Computed values

Formula, Symmetry, Case, Method, Surface ionization energy [eV], measured
CaNb2O4(010) slab, No. 57, "terminated by Ca over 4 O, from the bulk band edges", DFT-r2SCAN, 1.96, -
Ge3TeSe2(10-10) slab, No. 156, "terminated by half a layer of GeSe over GeSe, from the bulk band edges", r2SCAN+rVV10, 4.72, -
Cs2AgAuCl2Br4(100) slab, No. 139, 11.3 Å thick film, DFT-PBEsol, 6.10, -
CaP4(10-2) slab, No. 14, "terminated by P over P and Ca, from the bulk band edges", DFT-r2SCAN, 4.23, -
Y2Mo3O12(100) slab, No. 32, "terminated by O (out of 4 O) over O, half a layer of Y2Mo2O2, 3 O (out of 4 O) and O, from the bulk band edges", DFT-r2SCAN, 7.84, -
Cu5V2O10(001) slab, No. 2, -, r2SCAN+U+rVV10, 7.14, -
C20H28N8Na2NiO6(012) slab, No. 2, "terminated by H (out of 3 H) over NH (out of CNH), C (out of C2NH2), CH, CNH2 (out of C2NH2), OH, C (out of CNH), C2O, 2 H (out of 3 H) and Na, from the bulk band edges", r2SCAN+rVV10, 5.73, -
clathrate-I Si(100) slab, -, "terminated by 2 Si over 4 Si, from the bulk band edges", DFT-HSE06, 5.72, "Si (diamond, Fd-3m): surface ionisation energy 5.3 eV (single crystal, (100) face, clean 2x1 reconstructed surface)"